DFT results

monoclinic KSrRh3PtBi4 (Pm) by r²SCAN+rVV10 → unit cell volume (10 atoms) 243.0 Å³
CaPbGe (F-43m) by SevenNet-l3i5 (machine-learned potential) → unit cell volume 355.9 Å³, number of atoms in the cell 12, volume per atom 29.66 Å³
NaCl-type praseodymium arsenide by AM05 → unit cell volume (Z = 4) 216.6 Å³
orthorhombic ordered Cd0.5Zn0.5Se0.5Te0.5 (Pmm2) by PBEsol → unit cell volume (4 atoms) 111.2 Å³
tetragonal HfPt2Ni (P4/mmm) by PBEsol → unit cell volume 59.21 Å³, number of atoms in the cell 4
Ni9ZnSb2 (P4/mmm) by r2SCAN → unit cell volume (12 atoms) 144.5 Å³
monoclinic Ni2(SeO3)(SeO4) (Cm) by r²SCAN+U+rVV10 → unit cell volume (Z = 2) 340.8 Å³
C12H10CuN2O8 (P-1) by r²SCAN+rVV10 → unit cell volume (66 atoms) 586.7 Å³, volume per atom 8.890 Å³
cubic Ti3Os (Pm-3n) by PBE → unit cell volume (Z = 2) 126.4 Å³
cubic LaPdBi (F-43m) by HSE06 → unit cell volume (12 atoms) 329.5 Å³
In2Ga2P3As (Cm) by r2SCAN → unit cell volume 375.4 Å³, number of atoms in the cell 16
BaSrAl4 (F-43m) by MS-PBEl → unit cell volume 597.0 Å³, number of atoms in the cell 24